Q: What does PET-OMat-S (machine-learned potential) give for TaNb2W3Al2 (No. 5)?
A: The cell volume is 265.5 Å³ and the number of atoms in the cell is 16.

Task: estimate the BEEF-vdW result for ZrNi6Si4 (P-6m2).
Answer: cell volume 136.7 Å³ and number of formula units Z 1

Task: estimate the r2SCAN+rVV10 result for ZnNiSb2S5 (No. 13).
Answer: cell volume 410.8 Å³ and number of formula units Z 2

Q: What does PBEsol give for Mo3CoNi2Si3 (P3m1)?
A: The cell volume is 126.1 Å³, the number of atoms in the cell is 9 and the volume per atom is 14.01 Å³.

Q: What does HSE06 give for SrPdAu4 (No. 38)?
A: The cell volume is 250.5 Å³ and the number of formula units Z is 2.

Q: What does r2SCAN+U give for YNi2ScO6 (No. 146)?
A: The cell volume (hexagonal axes) is 316.2 Å³, the number of atoms in the cell is 30 and the volume per atom is 10.54 Å³.

Task: estimate the r²SCAN result for CrMnSi2P4 (No. 7).
Answer: cell volume (Z = 2) 314.6 Å³ and volume per atom 19.66 Å³

Task: estimate the MACE-MPA-0+D3(BJ) (machine-learned potential) result for Hg2Zn5S7 (I-4m2).
Answer: cell volume (28 atoms) 593.0 Å³